DFT results

Sc2ErLaO6 [No. 26] / DFT (r2SCAN) / unit cell volume (Z = 2): 253.2 Å³
TaYSr2F12 [No. 21] / DFT (PBEsol) / unit cell volume: 445.8 Å³ / number of formula units Z: 2 / volume per atom: 13.93 Å³
CsFeTiO4 [Ima2] / DFT (r2SCAN) / unit cell volume (28 atoms): 544.9 Å³ / volume per atom: 19.46 Å³
L12 Pd3Fe / MS2 / unit cell volume: 56.48 Å³ / number of atoms in the cell: 4
zirconium monosulfide (ZrS) [No. 129] / DFT (r2SCAN) / unit cell volume (4 atoms): 72.08 Å³ / volume per atom: 18.02 Å³
ScAlN2 [No. 12] / DFT (PBEsol) / unit cell volume (24 atoms): 236.4 Å³ / volume per atom: 9.850 Å³
Tl2PdF6 [No. 225] / SevenNet-0 (machine-learned potential) / unit cell volume: 627.0 Å³ / number of formula units Z: 4 / volume per atom: 17.42 Å³
Fe2C [Pbcm] / DFT (PBEsol) / unit cell volume (12 atoms): 104.5 Å³
Sr2Si5N8 [No. 31] / r2SCAN+D3 / unit cell volume: 360.3 Å³ / number of atoms in the cell: 30
HgLi3B4C4 [No. 10] / DFT (PBE) / unit cell volume (12 atoms): 114.9 Å³ / volume per atom: 9.571 Å³
Fe3GaC [R-3m] / DFT (r2SCAN) / unit cell volume (hexagonal axes): 169.2 Å³ / number of formula units Z: 3
EuBa3H4Cl4 [No. 107] / DFT (r2SCAN) / unit cell volume: 533.3 Å³ / number of atoms in the cell: 24